r²SCAN run on HoCoIn5 (space group P4/mmm, No. 123) finished: absorption of a small sphere in water (400 to 700 nm) = 10 μm²/μm³, absorption of a small sphere in water (700 to 1350 nm) = 4.7 μm²/μm³